Calculated properties

compound; space group; method; result
rosiaite-type calcium metaantimonate; -; DFT-r2SCAN; "unit cell volume (9 atoms) 120.4 Å³; volume per atom 13.38 Å³"
SiSSe; #156; r²SCAN+rVV10; "unit cell volume (Z = 1) 59.84 Å³; volume per atom 19.95 Å³"
spinel cobalt ferrite; -; DFT-r2SCAN; "unit cell volume (56 atoms) 587.2 Å³; volume per atom 10.49 Å³"
SrCa(O2)2; #13; DFT-r2SCAN; "unit cell volume 158.5 Å³; number of formula units Z 2"
WSe3; P6/mmm; DFT-PBE; "unit cell volume 393.9 Å³; number of atoms in the cell 12"
BiHBr2; #194; HSE06+D3; "unit cell volume (Z = 2) 193.0 Å³; volume per atom 24.13 Å³"
Ti2Ag; #139; MACE-MPA-0 (machine-learned potential); "unit cell volume 103.3 Å³; number of formula units Z 2"
ScOF; Pca21; HSE06+D3; "unit cell volume (Z = 4) 145.8 Å³; volume per atom 12.15 Å³"
SnSi3; P-4m2; optB88-vdW; "unit cell volume 97.93 Å³; number of formula units Z 1"
La2O2S; Pnnm; DFT-r2SCAN; "unit cell volume (10 atoms) 198.9 Å³; volume per atom 19.89 Å³"
Mo5S2Se6Te2; #156; rVV10; "unit cell volume 325.2 Å³; number of formula units Z 1"
PdPt2BiTe; #11; DFT-PBEsol; unit cell volume (Z = 2) 204.2 Å³